DFT results

PBEsol run on Mg2In2Br5Cl in No. 139 (remark: doubtful: the cell and its end members may not have kept one structure) finished: energy of mixing from MgInCl3 and MgInBr3 in the Pm-3m structure = 0.160 meV/atom